Calculated properties

Task: estimate the LDA result for tetragonal Na<sub>2</sub>SrGeS<sub>4</sub> in #121.
Answer: unit cell volume 361.0 Å³ and number of atoms in the cell 16

Task: estimate the EAM (force field) result for gamma TiAl.
Answer: conventional cell volume 33.46 Å³ and number of atoms in the cell 2

Task: estimate the HSE06 result for zircon LuVO<sub>4</sub>.
Answer: cell volume 309.6 Å³ and number of atoms in the cell 24

Task: estimate the LDA result for perovskite-type Sc<sub>3</sub>InB.
Answer: unit cell volume (Z = 1) 96.14 Å³ and volume per atom 19.23 Å³

Q: What does r2SCAN+rVV10 give for Tl3In3GeBr8 in R-3m?
A: The cell volume (hexagonal axes, Z = 3) is 1669 Å³.

Q: What does r2SCAN give for tetragonal YScSb in #129?
A: The conventional cell volume is 154.2 Å³ and the number of atoms in the cell is 6.

Q: What does r2SCAN give for 1H-CaAlSi in #187?
A: The unit cell volume (3 atoms) is 66.78 Å³.

Q: What does PBEsol give for orthorhombic HfZr<sub>2</sub>TiSi<sub>8</sub> in #38?
A: The unit-cell volume is 376.1 Å³ and the number of formula units Z is 2.